Calculated properties

Interstitial N in amorphous Ta2O5 (mean over sites) was studied in HSE06 (remark: this method failed its lab check; a learned potential made the glass), where its (0/2−) defect level above the top of the valence band equals 3.22 eV, its (0/2−) defect level below the bottom of the conduction band equals 1.66 eV, its (1−/3−) defect level above the top of the valence band equals 2.89 eV, its (1−/3−) defect level below the bottom of the conduction band equals 1.99 eV, its (0/3−) defect level above the top of the valence band equals 2.96 eV and its (0/3−) defect level below the bottom of the conduction band equals 1.93 eV. Within r2SCAN, trigonal CaNb₂O₆ (calcium metaniobate) (P3̄1m, No. 162) is found to have a V_zz at the Ca nucleus of -0.082 ×10²¹ V/m², an EFG asymmetry parameter η at the Ca site of 0.00, an abs(C_Q) for Ca of 0.081 MHz, a highest Ca NQR frequency of 0.017 MHz, a V_zz at the Nb nucleus of 2.60 ×10²¹ V/m² and an EFG asymmetry parameter η at the Nb site of 0.00. monoclinic SSe₂Zn₃ (Cc, No. 9) was studied in r2SCAN, where its average bond length from Se to its 4 closest atoms equals 2.448 Å. cubic aluminium nitride (F4̄3m, No. 216) was studied in DD-RSH-CAM, where its theoretical largest energy gap near the Fermi level equals 5.601 eV and its theoretical E_gap (HOMO-LUMO) equals 5.601 eV. As measured, it has a band gap of 5.4 eV (zincblende, 0 K). Within r2SCAN, 6H-Ba₃HoO₉Ru₂ (remark: 4f levels left out) is found to have an energy above hull (E_hull) of 0.0 meV per atom, a crystal density of 7.04 g cm⁻³ and a total magnetic moment without the 4f contribution of 0.00 μB per formula unit. Within r2SCAN, orthorhombic calcium iridium silicide (CaIrSi₂) (Cmcm, No. 63) is found to have a (ρλ)_max (worst transport axis) of 23.8 ×10⁻¹⁶ Ω m². Within r2SCAN with HSE06 band edges, Cr substituting for Y in tetragonal YPS₄ (yttrium thiophosphate) (I4₁/acd, No. 142) (Wyckoff site 8a, x = 0, y = 0.25, z = 0.38) (remark: further charges may be stable) is found to have a (1−/2−) defect level above the top of the valence band of 3.12 eV, a (1−/2−) defect level below the bottom of the conduction band of 0.08 eV, a (2−/3−) defect level above the top of the valence band of 3.12 eV and a (2−/3−) defect level below the bottom of the conduction band of 0.08 eV. Within PBEsol, orthorhombic TiAg₂Au intermetallic (Fmmm, No. 69) (remark: doubtful: it relaxed to a cell whose proportions differ from the given one's by over 8%) is found to have a mean atomic volume of 16.4 Å^3/atom. Within r2SCAN, rhombohedral CaAu₂Zn₂Ga₂ intermetallic (R3̄m, No. 166) (remark: metallic, and in good metals electrons carry most of the heat) is found to have a Pugh's ratio B/G of 3.99, a speed of sound (longitudinal) of 3.38 km/s, a transverse sound velocity of 1.46 km/s, an average elastic wave velocity v_m of 1.65 km/s, a Debye temperature of 184 K and a minimum lattice thermal conductivity of 0.49 W/(m K). monoclinic indium aluminum arsenide (InAl₂As₃) (Cc, No. 9) was studied in r2SCAN+rVV10 shifted to the HSE06 gap, where its theoretical offset of the absorption onset above the band gap equals 0.06 eV, its threshold energy for direct absorption of 10 per micrometer equals 2.98 eV, its direct absorption coefficient at 589 nm equals 1.0 per μm and its ideal solar conversion efficiency of a 0.5 micron thick PV cell without phonon-assisted absorption equals 19.5 %. monoclinic rubidium sodium bismuth bromide (Rb₂NaBiBr₆) (P2₁/c, No. 14) was studied in r2SCAN+rVV10, where its energy above hull (E_hull) equals 7 meV per atom, its atomization energy per atom equals 2.95 eV/atom, its crystal density equals 4.26 g cm⁻³ and its DFT+SOC formation energy equals -1.484 eV/atom. rhombohedral potassium scandium niobium oxide (KSc₂NbO₆) (R3, No. 146) was studied in r2SCAN+D3(BJ) (remark: doubtful), where its average electron effective mass equals 3.44 m0. orthorhombic scandium indium yttrium nitride (ScIn₂YN₄) (Pmm2, No. 25) was studied in HSE06, where its mean atomic volume equals 15.8 Å^3/atom. HfVSb (I4/mmm) was studied in r2SCAN, where its mean Bader effective charge Q_B of Hf equals 1.25 e, its mean Bader effective charge Q_B of V equals 0.46 e and its mean Bader effective charge Q_B of Sb equals -1.71 e. Within PBEsol, monoclinic lead cadmium tin telluride (Pb₃CdSnTe₅) (Cm, No. 8) (remark: doubtful: it relaxed to a cell whose proportions differ from the given one's by over 8%) is found to have an average electron effective mass of 0.12 m0. tetragonal AsP₂Y₃ (I4/mmm, No. 139) was studied in r2SCAN, where its incompressibility equals 87 GPa. Within HSE06, As on Si's site next to interstitial Cl in diamond cubic Si (Fd-3m) is found to have an association energy for As_{Si}• + Clᵢ• -> (As_{Si}–Clᵢ)•• (positive = bound) of -0.33 eV and an association energy for As_{Si}• + Clᵢ× + e⁻ -> (As_{Si}–Clᵢ)× (positive = bound) of 0.96 eV. cubic dysprosium erbium sulfide (Dy₆ErS₈) (Fm3̄m, No. 225) was studied in linear response in r2SCAN, where its λ_e-ph equals 0.42. Sr2MgCu3Sn4 (P-4m2) was studied in r2SCAN, where its mean Bader effective charge Q_B of Sr equals 1.39 e, its mean Bader effective charge Q_B of Mg equals 1.49 e, its mean Bader effective charge Q_B of Cu equals -0.44 e and its mean Bader effective charge Q_B of Sn equals -0.74 e. trigonal O₆SiTeZn (P3̄1c, No. 163) was studied in r2SCAN shifted to the HSE06 gap, where its n(E ⊥ c) at 589 nm equals 1.94 and its refractive index for 589 nm light polarised parallel to the c-axis equals 1.84. Within r2SCAN, the (101) surface plane of orthorhombic ScMnFe intermetallic (Imma, No. 74) (MnFe₂ termination above Sc) is found to have an electron work function of 4.21 eV. Within r2SCAN, cubic B₆Ba₈CaN₁₂ (Pm3̄m, No. 221) is found to have a G-modulus of 29.3 GPa, a Young's modulus E of 76.9 GPa, a Poisson's ratio (μ) of 0.31, a crystal density of 4.60 g cm⁻³, a bulk modulus of elasticity of 68.7 GPa and a universal anisotropy of 0.14. Ba2AgZn3Ge4 (P-4m2) was studied in r2SCAN, where its interband ε_2 at 0.5 eV equals 74, its interband ε_2 at 0.75 eV equals 43, its interband ε_2 at 1 eV equals 22, its interband ε_2 at 1.25 eV equals 11, its interband ε_2 at 1.5 eV equals 8.6 and its interband ε_2 at 2 eV equals 16. rhombohedral La₂Mg₂Al₁₅ intermetallic (R3̄m, No. 166) was studied in r2SCAN, where its electron population outside the atomic regions per formula unit equals 0.05. cubic MgScPtRh intermetallic (F4̄3m, No. 216) was studied in PET-OMAD-S (machine-learned potential), where its polycrystalline longitudinal elastic wave velocity v_l equals 4.373 km/s, its transverse sound velocity v_t of the polycrystalline aggregate equals 1.929 km/s and its elastic Debye temperature θ_D equals 258.8 K. Ba3SrIn4 (P4/mmm) was studied in r2SCAN, where its per-atom electron population of the occupied Ba(5p) states equals 6.0, its occupied Ba 5p band center relative to the Fermi level equals -14.18 eV, its per-atom electron population of the occupied In(5s) states equals 1.7, its occupied In 5s band center relative to the Fermi level equals -5.05 eV, its per-atom electron population of the occupied In(5p) states equals 2.6 and its occupied In 5p band center relative to the Fermi level equals -1.14 eV. Within r2SCAN+rVV10 shifted to the HSE06 gap, rhombohedral cesium potassium indium iodide (CsKIn₂I₈) (R3̄, No. 148) is found to have a static index of refraction (electronic only) of 1.95, an ion-clamped dielectric constant of 3.81, a RI at 589 nm of 2.03, a long-wavelength birefringence of 0.027, a birefringence Δn at 589 nm of 0.038 and an Abbe number of 15. Within r2SCAN, rhombohedral Al₃BC₇Zr₆ (R3m, No. 160) is found to have a formation energy of -0.68 eV/atom. tetragonal Rb₂TcCl₆ (rubidium hexachlorotechnetate) (I4/mmm, No. 139) was studied in r2SCAN+rVV10 shifted to the HSE06 gap, where its static index of refraction (electronic only) equals 1.88, its ion-clamped dielectric constant equals 3.55, its RI at 589 nm equals 1.95, its Abbe number equals 17, its threshold energy for direct absorption of 1 per micrometer equals 3.49 eV and its theoretical offset of the absorption onset above the band gap equals 0.36 eV. Within r2SCAN+rVV10, the (201̄) surface plane of monoclinic C₁₂H₉I₂N₃Pb (Cc, No. 9) (H termination above H and C₂I, from the bulk band edges) is found to have a surface ionization potential of 5.39 eV. The Ti self-interstitial in titania(B) (in the growth limit that most favours this defect) was studied in r2SCAN with HSE06 band edges (remark: further charges may be stable), where its energy of defect formation with the Fermi level at the gap centre equals -3.70 eV. Within HSE06, orthorhombic BaCl₂·H₂O (Pnma, No. 62) is found to have an ion-clamped dielectric constant of 2.73, a refractive index of 1.65, a birefringence of 0.006, a reflectance in the transparent region below the gap of 0.061 and an optical polarizability of 9.90 Å³ per formula unit.